Simulation summary

Crystal & Symmetry & Functional & Result \\
\hline
YInN2 & P4/nmm & DFT-PBE & volume of the conventional unit cell 111.7 Å³; number of formula units Z 2 \\
TlPb3Se3S & Pm-3m & DFT-r2SCAN & volume of the conventional unit cell (Z = 1) 226.3 Å³ \\
La4Ni3Ge & Amm2 & DFT-r2SCAN & volume of the conventional unit cell (16 atoms) 388.2 Å³ \\
PtTi & P213 & DFT-r2SCAN & volume of the conventional unit cell 129.0 Å³; number of atoms in the cell 8; volume per atom 16.13 Å³ \\